Calculated properties

r²SCAN gives MnAl (Pnma) an E_above_hull of 44 meV per atom, a cohesive energy per atom of 3.69 eV atom⁻¹, a DOS at EF of 0.42 per eV per atom, an unrenormalized Sommerfeld coefficient γ0 of 2.00 mJ/(mol K²) and a D_calc of 4.87 g cm⁻³. When MnAl (τ (L1_0), P4/mmm) is measured, the density is 5.2 g/cm³.
r²SCAN predicts that cubic Cs2AgPbF6 (cesium silver lead fluoride) (Fm-3m) has an entropy of lattice vibrations at 50 K of 71 J/(mol K), an entropy of lattice vibrations at 100 K of 173 J/(mol K), an entropy of lattice vibrations at 200 K of 316 J/(mol K), an entropy of lattice vibrations at 298 K of 408 J/(mol K), an entropy of lattice vibrations at 600 K of 578 J/(mol K) and an entropy of lattice vibrations at 1000 K of 705 J/(mol K).
r²SCAN predicts that Ga6Al (P4/nbm) has an E_above_hull of 148 meV per atom, a cohesive energy per atom of 2.80 eV atom⁻¹, a DOS at EF of 0.41 per eV per atom, an unrenormalized Sommerfeld coefficient γ0 of 6.79 mJ/(mol K²) and a D_calc of 5.57 g cm⁻³.
r2SCAN+rVV10 gives trigonal LaMg2Sb2 (lanthanum magnesium antimonide) (P-3m1) an E_above_hull of 0.0 meV per atom, a cohesive energy per atom of 3.55 eV atom⁻¹, a DOS at EF of 0.40 per eV per atom, an unrenormalized Sommerfeld coefficient γ0 of 4.75 mJ/(mol K²), a D_calc of 4.98 g cm⁻³ and a formation energy per atom including spin-orbit coupling of -0.855 eV atom⁻¹.
PBEsol+DMFT gives a sheet of Ni2AsSe2 a Sommerfeld parameter γ of 6.395 mJ/(mol K²).
r2SCAN+rVV10 gives orthorhombic Sr-Rh-Bi compound SrRhBi3 (Pmn21) an E_above_hull of 85 meV per atom, a cohesive energy per atom of 3.54 eV atom⁻¹, a DOS at EF of 0.54 per eV per atom, an unrenormalized Sommerfeld coefficient γ0 of 6.35 mJ/(mol K²), a D_calc of 9.48 g cm⁻³ and a formation energy per atom including spin-orbit coupling of -0.434 eV atom⁻¹.
r²SCAN predicts that cubic Sc-Ir-Pt compound Sc2IrPt (Fm-3m) has an E_above_hull of 35 meV per atom, a cohesive energy per atom of 6.40 eV atom⁻¹, a DOS at EF of 0.50 per eV per atom, an unrenormalized Sommerfeld coefficient γ0 of 4.68 mJ/(mol K²), a D_calc of 11.55 g cm⁻³ and a formation energy per atom including spin-orbit coupling of -1.161 eV atom⁻¹.
r2SCAN+rVV10 predicts that monoclinic GaZr2Te4 (gallium zirconium telluride) (C2/m) has an E_above_hull of 108 meV per atom, a cohesive energy per atom of 4.39 eV atom⁻¹, a DOS at EF of 0.39 per eV per atom, an unrenormalized Sommerfeld coefficient γ0 of 6.37 mJ/(mol K²), a D_calc of 5.91 g cm⁻³ and a formation energy per atom including spin-orbit coupling of -0.810 eV atom⁻¹.
harmonic phonons (r2SCAN, with PBEsol's Born charges) gives orthorhombic GdScO3 (gadolinium scandate) (Pnma) an upper-to-lower edge frequency ratio of the lowest phonon band gap (r2SCAN, 1 if no gap) of 1.06, a vibrational zero-point energy at the r²SCAN level of 60.5 meV per atom, a r2SCAN vibrational entropy at 298 K of 103.5 J/(mol K) and an isochoric heat capacity at 298 K from r2SCAN harmonic lattice dynamics of 99.5 J/(mol K).
r²SCAN predicts that tetragonal Cu4CrTe4 (copper chromium telluride) (I-42m) has an E_above_hull of 85 meV per atom, a cohesive energy per atom of 3.25 eV atom⁻¹, a DOS at EF of 0.42 per eV per atom, an unrenormalized Sommerfeld coefficient γ0 of 9.00 mJ/(mol K²), a D_calc of 6.44 g cm⁻³ and a formation energy per atom including spin-orbit coupling of -0.114 eV atom⁻¹.
r2SCAN+rVV10 gives a-(SiO2)0.701(Y2O3)0.26(B2O3)0.039 (remark: a learned potential made the glass) a phonon entropy Sph (T = 300 K) of 2.02 k_B per atom and a zero-point vibrational energy of 89.2 meV per atom.
harmonic phonons in HSE06 (as a correction to r2SCAN's) predicts that orthorhombic PaNbO5 (protactinium niobium oxide) (Pnma) (element: O) has an upper-to-lower edge frequency ratio of the lowest phonon band gap (HSE06, 1 if no gap) of 1.11, a zero-point vibrational energy calculated with HSE06 of 61.6 meV per atom, a vibrational entropy at 298 K (HSE06) of 150.5 J/(mol K), a HSE06 harmonic constant-volume heat capacity CV at 298 K of 138.6 J/(mol K), a centroid of the O partial phonon DOS (HSE06) of 384 1/cm and an average O force constant calculated with the HSE06 hybrid functional of 184 N/m.
r²SCAN predicts that hexagonal La-Mg compound LaMg2 (P63/mmc) has an E_above_hull of 13 meV per atom, a cohesive energy per atom of 2.59 eV atom⁻¹, a DOS at EF of 0.96 per eV per atom, an unrenormalized Sommerfeld coefficient γ0 of 6.81 mJ/(mol K²) and a D_calc of 3.66 g cm⁻³. Experiment gives LaMg2 (Fd-3m) a Sommerfeld coefficient of 12.69 mJ/(mol K²) and a density of 3.677 g/cm³.
r2SCAN+rVV10 gives hexagonal Sr2Au2BiSb (strontium gold bismuth antimonide) (P-6m2) an E_above_hull of 6 meV per atom, a cohesive energy per atom of 3.72 eV atom⁻¹, a DOS at EF of 0.03 per eV per atom, an unrenormalized Sommerfeld coefficient γ0 of 0.48 mJ/(mol K²), a D_calc of 8.73 g cm⁻³ and a formation energy per atom including spin-orbit coupling of -0.900 eV atom⁻¹.
r²SCAN predicts that hexagonal Sc3SiN2 (P63/mmc) has an E_above_hull of 98 meV per atom, a cohesive energy per atom of 6.03 eV atom⁻¹, a DOS at EF of 0.18 per eV per atom, an unrenormalized Sommerfeld coefficient γ0 of 2.46 mJ/(mol K²) and a D_calc of 3.83 g cm⁻³.
PBEsol+DMFT predicts that TiTa3 (Immm) (at 8 GPa) has a Sommerfeld parameter γ of 16.276 mJ/(mol K²).